scandium platinum silicide ScPtSi3 [#65]; r2SCAN; energy above hull 91 meV/atom; cohesive energy 5.41 eV/atom; states at Fermi level 0.24 per eV per atom; unenhanced Sommerfeld coefficient 2.80 mJ/(mol K²); density 6.37 g/cm³; formation energy with spin-orbit coupling -0.670 eV/atom
Ba-Pd-Sn compound Ba3Pd2Sn4 [#12]; r2SCAN; energy above hull 50 meV/atom; cohesive energy 3.79 eV/atom; states at Fermi level 0.51 per eV per atom; unenhanced Sommerfeld coefficient 10.80 mJ/(mol K²); density 6.26 g/cm³; formation energy with spin-orbit coupling -0.748 eV/atom